Simulation summary

r²SCAN+rVV10 run on monoclinic monocalcium aluminate (CaAl2O4) (#11) finished: unit cell volume = 143.6 Å³, number of formula units Z = 2
HSE06 run on tetragonal YZr2Al (#123) finished: cell volume = 90.49 Å³, number of atoms in the cell = 4
r²SCAN+SOC run on LaYRhCu (F-43m) finished: volume of the conventional unit cell = 351.6 Å³, number of formula units Z = 4, volume per atom = 21.97 Å³
LDA run on trigonal CV2 (#164) finished: cell volume = 31.04 Å³, number of atoms in the cell = 3
PBE run on orthorhombic chromium arsenide finished: cell volume = 123.9 Å³, number of atoms in the cell = 8
EAM (force field) run on hexagonal WMoCo6 (#187) finished: unit cell volume = 97.35 Å³, number of formula units Z = 1, volume per atom = 12.17 Å³
PBEsol run on monoclinic HfTiSi4 (#13) finished: cell volume V = 177.8 Å³, number of atoms in the cell = 12
PBEsol run on trigonal CdZn7O8 (#156) finished: unit cell volume = 196.0 Å³, number of formula units Z = 1
LDA run on θ-tantalum nitride (#187) finished: conventional cell volume (Z = 1) = 20.79 Å³, volume per atom = 10.40 Å³
r²SCAN+rVV10 run on orthorhombic CaZnS2 (#31) finished: unit cell volume = 166.9 Å³, number of atoms in the cell = 8, volume per atom = 20.86 Å³
PET-OMat-S (machine-learned potential) run on orthorhombic CdHgTe2 (#31) finished: cell volume V = 293.5 Å³, number of formula units Z = 2
PBEsol run on TiMoN2 (Pnma) finished: cell volume (Z = 4) = 151.4 Å³, volume per atom = 9.460 Å³
PBE run on cubic AgSn3 (#221) finished: volume of the conventional unit cell (Z = 1) = 101.8 Å³, volume per atom = 25.46 Å³
r²SCAN0 run on monoclinic Ca2Hf3O8 (#12) finished: unit cell volume = 363.5 Å³, number of formula units Z = 2, volume per atom = 13.98 Å³
r2SCAN run on hexagonal sodium chloride (NaCl) (#194) finished: cell volume V = 107.6 Å³, number of atoms in the cell = 4, volume per atom = 26.90 Å³
PBEsol run on RbNaMgO2 (C2/c) finished: unit-cell volume = 316.8 Å³, number of formula units Z = 4
vdW-DF run on rhombohedral RbScSe2 (#166) finished: conventional cell volume (hexagonal axes, 12 atoms) = 351.7 Å³
r2SCAN run on CsRu(AsO4)2 (P-3) finished: cell volume = 200.4 Å³, number of formula units Z = 1
r2SCAN run on hexagonal CeCuPb (#194) (remark: doubtful: it relaxed to a cell whose proportions differ from the given one's by over 8%) finished: conventional cell volume = 151.1 Å³, number of formula units Z = 2, volume per atom = 25.19 Å³
optB86b-vdW run on NbNi3 (Pmmn) finished: cell volume V (Z = 2) = 97.04 Å³
HSE06 run on rhombohedral bismuth telluride (#166) finished: conventional cell volume (hexagonal axes) = 545.5 Å³, number of atoms in the cell = 15, volume per atom = 36.37 Å³
PBEsol run on hexagonal cupric oxide (CuO) (#186) finished: volume of the unit cell = 44.07 Å³, number of formula units Z = 2
PBEsol run on tetragonal Cd4ZnSeTe4 (#119) finished: unit cell volume = 632.4 Å³, number of formula units Z = 2
r2SCAN run on Ni3ZnGa2 (P6/mmm) finished: conventional cell volume (6 atoms) = 83.16 Å³